| formula | symmetry | system | theory | remark | result |
|---|---|---|---|---|---|
| TlBiS2 | R-3m | - | r2SCAN+rVV10 | - | V_zz(Tl) -6.99 ×10²¹ V/m²; quadrupole asymmetry parameter for thallium 0.00; V_zz(Bi) 2.45 ×10²¹ V/m²; quadrupole asymmetry parameter for bismuth 0.00; magnitude of the Bi quadrupole coupling constant 25.0 MHz; highest-frequency Bi NQR line 4.17 MHz |
| villiaumite (NaF) | - | (001)-plane biaxial strain: +0.8% | PBEsol+D3(BJ) | - | electron effective mass m* 0.55 mₑ |
| Rh2Cu3 | R-3m | - | r2SCAN+rVV10 | - | K_0 211 GPa |
| ZrPtAuIn | F-43m | - | r2SCAN meta-GGA | - | real permittivity ε′ at 633 nm -1.1; imaginary permittivity ε″ at 633 nm 16 |
| Zn12In | I4/mmm | - | r2SCAN meta-GGA | - | real permittivity ε′ at 633 nm -42; imaginary permittivity ε″ at 633 nm 20 |
| KTl2PaS4 | P2/m | - | r2SCAN shifted to the HSE06 gap+SOC | - | calculated energy difference ΔE (absorption onset minus band gap) 0.81 eV; lowest photon energy with direct absorption coefficient α_dir ≥ 10 μm⁻¹ 2.95 eV; coefficient of direct absorption for 589 nm light 0.58 per μm; photovoltaic efficiency limit of a 0.5 μm film from direct optical transitions 11.8 % |
| ordered AlSb0.5As0.5 | I-42d | - | r2SCAN+rVV10 and r2SCAN | - | hole Fröhlich coupling constant 0.207; hole-polaron binding energy E_b 9.4 meV; average LO phonon energy 45 meV |
| RuRh2Au | P4/mmm | - | r2SCAN meta-GGA | - | ρλ along the worst axis 9.28 ×10⁻¹⁶ Ω m² |
| Rb6HgSe4 | P63mc | - | r2SCAN+rVV10 and r2SCAN | signs depend on the cell's orientation | piezoelectric modulus d15 3.1 pC/N; piezoelectric modulus d31 14.9 pC/N; piezoelectric modulus d33 -42.6 pC/N |
| Rb2PdF6 | P63mc | - | r2SCAN+SOC | - | valence-band spin splitting 3 meV; CB spin splitting 0.00 meV |
| Cu2Au8Zn | C2/m | - | r2SCAN meta-GGA | - | reflectivity (450 nm) 47 %; reflectivity (550 nm) 64 %; reflectivity (633 nm) 78 %; reflectivity (650 nm) 81 % |
| V12Fe5B2 | P4/mbm | - | r2SCAN meta-GGA | - | formation enthalpy -0.2 eV/atom |
| LuFe4Ge2 | P42/mnm | - | r2SCAN meta-GGA | - | D_calc 8.70 g/cm^3 |
| Sc4SbS3 | P63/mmc | - | r2SCAN meta-GGA | metallic, and in good metals electrons carry most of the heat | Pugh's ratio B/G 1.66; compressional wave velocity 6.33 km/s; shear sound velocity 3.66 km/s; mean acoustic wave velocity 4.06 km/s; Debye temperature T_D 450 K; κ_min 1.1 W/m-K |
| MgHfIr4Zn2 | P4/mmm | - | r2SCAN meta-GGA | - | average Bader volume of Mg 4.7 Å3; average Bader volume of Hf 11.1 Å3; average Bader volume of Ir 20.3 Å3; average Bader volume of Zn 10.4 Å3 |
| ordered Ga0.8Al0.2Sb | R3m | missing Ga atom, Wyckoff site 3a, (x, y, z) = (0, 0, 0), atomic chemical potentials minimizing the defect formation energy | r2SCAN+rVV10 with HSE06 band edges | further charges may be stable | formation energy with the Fermi level at midgap 1.57 eV |